DFT results

the lanthanum neodymium aluminum oxide LaNdAl2O6 [Imm2, #44] was studied in r2SCAN (remark: 4f levels left out), where its convex hull distance ΔE_hull equals 3 meV/atom and its D_calc equals 6.68 g cm⁻³. the tantalum niobium nitride TaNbN2 [P-62m, #189] was studied in PBEsol, where its lowest optical-branch frequency at the BZ center (negative for an imaginary mode) equals 168.7 1/cm.